| Crystal | Symmetry | Theory | Result |
|---|---|---|---|
| Ga2MgSiN4 | I-42m, no. 121 | r2SCAN meta-GGA | unit cell volume (16 atoms) 175.2 Å³; volume per atom 10.95 Å³ |
| SnCdPb2Se4 | P2/m, no. 10 | MACE-MPA-0 (machine-learned potential) | unit cell volume (8 atoms) 222.1 Å³ |